Simulation summary

* Hg2SSe (space group P3m1): Stillinger-Weber (force field) volume of the unit cell 106.3 Å³, number of formula units Z 1
* SnScO2 (space group R-3m): SOGGA unit cell volume (hexagonal axes, Z = 3) 175.8 Å³
* In4AuY5 (space group P4/mmm): DFT-r2SCAN unit cell volume (Z = 1) 258.3 Å³
* AlMg14CuO16 (space group Pmmm): DFT-r2SCAN volume of the unit cell 297.3 Å³, number of formula units Z 1, volume per atom 9.290 Å³
* Cu2AuAsTe4 (space group I-42m): DFT-HSE06 volume of the conventional unit cell 444.4 Å³, number of formula units Z 2, volume per atom 27.78 Å³
* VKBr4Cl2 (space group I-4m2): DFT-PBEsol cell volume (Z = 2) 475.4 Å³
* Zn3NaRbO4 (space group Cm): DFT-r2SCAN cell volume (18 atoms) 247.5 Å³
* Li17PO7 (space group I4mm): DFT-r2SCAN unit cell volume (Z = 2) 448.5 Å³